First-principles data

Task: estimate the DFT-r2SCAN result for Ga3Cu4PtLa2 (P-4m2, no. 115).
Answer: unscreened intraband plasma energy 4.55 eV, minimum unscreened ħω_p over polarizations 3.27 eV, energy of the lowest-lying plasmon 13.00 eV, LSPR quality factor −ε′/ε″ (λ = 633 nm) 0.52, solar absorptivity of the opaque material 35 % and visible transmittance T_vis at a film thickness of 10 nm 33 %

Task: estimate the DFT-r2SCAN result for Sn2Cu6Sr (P4/mmm, no. 123).
Answer: unscreened intraband plasma energy 5.33 eV, minimum unscreened ħω_p over polarizations 5.02 eV, energy of the lowest-lying plasmon 12.61 eV, LSPR quality factor −ε′/ε″ (λ = 633 nm) 0.54, solar absorptivity of the opaque material 35 % and visible transmittance T_vis at a film thickness of 10 nm 28 %

Q: What does DFT-r2SCAN give for Co4CaP2 (P42/mnm, no. 136)?
A: The unscreened intraband plasma energy is 2.23 eV, the minimum unscreened ħω_p over polarizations is 1.59 eV, the energy of the lowest-lying plasmon is 18.37 eV, the LSPR quality factor −ε′/ε″ (λ = 633 nm) is 0.17, the solar absorptivity of the opaque material is 42 % and the visible transmittance T_vis at a film thickness of 10 nm is 26 %.

Q: What does DFT-r2SCAN give for Ca3Ag7Al2 (R-3m)?
A: The unscreened intraband plasma energy is 4.28 eV, the minimum unscreened ħω_p over polarizations is 3.94 eV, the energy of the lowest-lying plasmon is 8.69 eV, the LSPR quality factor −ε′/ε″ (λ = 633 nm) is 1.5, the solar absorptivity of the opaque material is 23 % and the visible transmittance T_vis at a film thickness of 10 nm is 41 %.

Task: estimate the DFT-r2SCAN result for Nb5ZrC4 (C2/m, no. 12).
Answer: unscreened intraband plasma energy 2.98 eV, minimum unscreened ħω_p over polarizations 2.32 eV, energy of the lowest-lying plasmon 22.11 eV, solar absorptivity of the opaque material 46 %, visible transmittance T_vis at a film thickness of 10 nm 24 % and width of the photon-energy range with hyperbolic dispersion 0.00 eV

Q: What does DFT-r2SCAN give for AgPd5Ca6 (Cmmm, no. 65)?
A: The unscreened intraband plasma energy is 4.43 eV, the minimum unscreened ħω_p over polarizations is 4.34 eV, the energy of the lowest-lying plasmon is 9.66 eV, the LSPR quality factor −ε′/ε″ (λ = 633 nm) is 1.8, the solar absorptivity of the opaque material is 30 % and the visible transmittance T_vis at a film thickness of 10 nm is 50 %.

Q: What does DFT-r2SCAN give for Ni2ScSi (P63/mmc, no. 194)?
A: The unscreened intraband plasma energy is 4.76 eV, the minimum unscreened ħω_p over polarizations is 2.97 eV, the energy of the lowest-lying plasmon is 16.10 eV, the solar absorptivity of the opaque material is 44 %, the visible transmittance T_vis at a film thickness of 10 nm is 36 % and the width of the photon-energy range with hyperbolic dispersion is 0.10 eV.

Q: What does DFT-r2SCAN give for La3CO2 (P-3m1, no. 164)?
A: The unscreened intraband plasma energy is 3.61 eV, the minimum unscreened ħω_p over polarizations is 3.01 eV, the energy of the lowest-lying plasmon is 10.91 eV, the solar absorptivity of the opaque material is 64 %, the visible transmittance T_vis at a film thickness of 10 nm is 67 % and the width of the photon-energy range with hyperbolic dispersion is 0.00 eV.